At the GFN1-xTB (tight binding) level, trigonal SiGe (P3m1) shows a unit cell volume of 184.8 Å³ and a number of formula units Z of 4. At the PBE level, cubic perovskite SrHfO3 shows a unit cell volume of 70.88 Å³ and a number of formula units Z of 1. According to PBEsol+U, Mg2CdNd (Fm-3m) has a cell volume V of 393.3 Å³ and a number of atoms in the cell of 16. According to SCAN, B2 ScRh (Pm-3m) has a cell volume of 32.70 Å³ and a number of formula units Z of 1. At the PBE0 level, C15 LaRu2 (Fd-3m) shows a volume of the conventional unit cell of 447.6 Å³ and a number of formula units Z of 8. At the PBEsol level, rhombohedral CdOsBr6 (R-3) shows a unit cell volume (hexagonal axes) of 619.8 Å³, a number of formula units Z of 3 and a volume per atom of 25.82 Å³. According to HSE06, tetragonal AgInGeSe4 (I-4) has a unit cell volume of 377.3 Å³ and a number of formula units Z of 2. At the PBEsol level, monoclinic ordered Cd0.6Zn0.4Se0.6Te0.4 (Cm) shows a unit cell volume of 555.7 Å³, a number of atoms in the cell of 20 and a volume per atom of 27.78 Å³. According to LDA, rhombohedral InAlAsSb (R3m) has a conventional cell volume (hexagonal axes) of 334.8 Å³ and a number of formula units Z of 3. According to r2SCAN, c-BAs has a cell volume (Z = 4) of 109.5 Å³. According to WC, SnTe (R3m) has a unit-cell volume (hexagonal axes, 6 atoms) of 187.4 Å³ and a volume per atom of 31.23 Å³. According to r2SCANh, monoclinic PbHgP2Se6 (P2_1) has a volume of the unit cell (Z = 2) of 550.2 Å³. At the r2SCAN+rVV10 level, TlCaHgBr5 (C2/c) shows a unit cell volume (Z = 4) of 1093 Å³. At the r2SCAN level, trigonal In3Ga5Sb8 (P3m1) shows a unit cell volume of 499.7 Å³ and a number of formula units Z of 1. At the HSE06 level, orthorhombic Ca2Sb2O7 (Imma) shows a conventional cell volume of 557.9 Å³ and a number of atoms in the cell of 44. According to PBEsol, Pb5SnZnSe7 (R3m) has a conventional cell volume (hexagonal axes, 42 atoms) of 1115 Å³. According to B3LYP, monoclinic InBr3 (C2/m) (remark: it relaxed far from the starting structure) has a unit cell volume of 904.8 Å³, a number of atoms in the cell of 16 and a volume per atom of 56.55 Å³. According to r2SCAN, orthorhombic CaRu2Ge2 (Fddd) has a unit cell volume of 778.8 Å³, a number of atoms in the cell of 40 and a volume per atom of 19.47 Å³. According to SCAN, tetragonal NaP (P4/mmm) has a unit cell volume of 34.70 Å³ and a number of atoms in the cell of 2. At the PBE level, rhombohedral Sn2SSe (R-3m) shows a unit-cell volume (hexagonal axes) of 315.2 Å³ and a number of formula units Z of 3. At the PBE level, NiAs-type PtBi (P63/mmc) shows a volume of the conventional unit cell of 94.63 Å³ and a number of atoms in the cell of 4. According to optPBE-vdW, orthorhombic Sc2AlSiGe (Imm2) has a volume of the conventional unit cell (10 atoms) of 183.2 Å³. At the LDA level, hexagonal GaN (P6_3/mmc) shows a cell volume (4 atoms) of 38.19 Å³ and a volume per atom of 9.548 Å³. At the r2SCAN level, orthorhombic Zr4C2P (Cmcm) shows a cell volume (28 atoms) of 443.0 Å³.